First-principles data

Crystal	Symmetry	System	Functional	Result
hexagonal Mn3CrO8	P6_3mc	at 300 K	r2SCAN+U	lattice thermal conductivity within one 100 nm grain (a) 11 W/(m K); lattice thermal conductivity within one 100 nm grain (b) 11 W/(m K); lattice thermal conductivity within one 100 nm grain (c) 9.7 W/(m K)
tetragonal CuZnSi4O10	P4/ncc	-	r2SCAN meta-GGA	electron density of states mass 18 m_e; effective density of conduction states at 300 K 1.8e+21 per cm³; distance to the next conduction band of its spin 0.00 eV; hole mass 20 m_e; hole density of states mass 15 m_e; effective density of valence states at 300 K 1.4e+21 per cm³